{"compound": "tetragonal scheelite bismuth vanadate", "space_group": "I4_1/a", "method": "r2SCAN+U", "unit cell volume [Å³]": 305.0, "number of formula units Z": 4}
{"compound": "HfFeAl", "space_group": "Imma", "method": "r2SCAN meta-GGA", "volume of the conventional unit cell [Å³]": 187.8, "number of formula units Z": 4}
{"compound": "orthorhombic MgCdHg2S4", "space_group": "Pmm2", "method": "DFT (PBE)", "cell volume [Å³]": 205.5, "number of atoms in the cell": 8}
{"compound": "rhombohedral Ti3MoN4", "space_group": "R-3m", "method": "GFN1-xTB (tight binding)", "cell volume V (hexagonal axes) [Å³]": 232.3, "number of atoms in the cell": 24, "volume per atom [Å³]": 9.681}
{"compound": "cubic TaNb", "space_group": "Fd-3m", "method": "r2SCAN meta-GGA", "unit cell volume [Å³]": 288.4, "number of atoms in the cell": 16}
{"compound": "tetragonal Mn2GeSe4", "space_group": "I-4", "method": "r2SCAN+rVV10", "unit cell volume (Z = 2) [Å³]": 344.8, "volume per atom [Å³]": 24.63}
{"compound": "monoclinic RuCo6", "space_group": "C2/m", "method": "DFT (PBEsol)", "volume of the unit cell (Z = 2) [Å³]": 150.5}
{"compound": "tetragonal bismuth oxyselenide (Bi2O2Se)", "space_group": "I4/mmm", "method": "SevenNet-0 (machine-learned potential)", "cell volume [Å³]": 190.8, "number of formula units Z": 2}
{"compound": "hexagonal Mn6NiBi2", "space_group": "P-62m", "method": "BEEF-vdW", "remark": "not the ground state", "unit cell volume (9 atoms) [Å³]": 167.5}
{"compound": "CaMgIn", "space_group": "P4/nmm", "method": "BEEF-vdW", "cell volume V (Z = 2) [Å³]": 173.2}
{"compound": "monoclinic aluminum chloride (AlCl3)", "space_group": "C2/m", "method": "PET-OMat-S+D3(BJ) (machine-learned potential)", "unit-cell volume (16 atoms) [Å³]": 356.3, "volume per atom [Å³]": 22.27}
{"compound": "LiZrSe2", "space_group": "P-3m1", "method": "r2SCAN meta-GGA", "unit-cell volume [Å³]": 80.92, "number of atoms in the cell": 4}
{"compound": "Ca4Ru3IrGa2Si2", "space_group": "Fmm2", "method": "DFT (PBEsol)", "cell volume V [Å³]": 970.3, "number of formula units Z": 4, "volume per atom [Å³]": 20.22}
{"compound": "orthorhombic PrFeSi2", "space_group": "Cmcm", "method": "PET-OMat-S (machine-learned potential)", "unit cell volume (Z = 4) [Å³]": 281.6}
{"compound": "triclinic NbAlW10", "space_group": "P-1", "method": "HISS", "volume of the conventional unit cell (12 atoms) [Å³]": 189.4}
{"compound": "rhombohedral MoIrAl3", "space_group": "R-3m", "method": "r2SCAN meta-GGA", "cell volume (hexagonal axes, Z = 48) [Å³]": 3706, "volume per atom [Å³]": 15.44}
{"compound": "orthorhombic Ga2Al2PSb3", "space_group": "Fmm2", "method": "HSE06 hybrid DFT", "unit cell volume (32 atoms) [Å³]": 854.1, "volume per atom [Å³]": 26.69}
{"compound": "orthorhombic perovskite lanthanum indate", "method": "r2SCAN meta-GGA", "volume of the conventional unit cell (Z = 4) [Å³]": 281.6}
{"compound": "monoclinic La4PSbBi2", "space_group": "P2/m", "method": "HISS", "cell volume V [Å³]": 270.6, "number of formula units Z": 1}
{"compound": "monoclinic NbTeSe4", "space_group": "C2/c", "method": "r2SCAN+rVV10", "cell volume V [Å³]": 604.1, "number of atoms in the cell": 24}
{"compound": "hexagonal Hf2Co3Si", "space_group": "P6_3/mmc", "method": "rMS-RPBEl", "volume of the unit cell [Å³]": 160.0, "number of formula units Z": 2}
{"compound": "Nb2IrPt5", "space_group": "I4/mmm", "method": "r2SCAN+SOC", "volume of the conventional unit cell (16 atoms) [Å³]": 248.2}
{"compound": "V3Cr3C", "space_group": "Fd-3m", "method": "r2SCAN meta-GGA", "cell volume V [Å³]": 1281, "number of atoms in the cell": 112}
{"compound": "orthorhombic palladium monogermanide (PdGe)", "space_group": "Cmcm", "method": "DFT (PBEsol)", "volume of the conventional unit cell [Å³]": 132.7, "number of formula units Z": 4}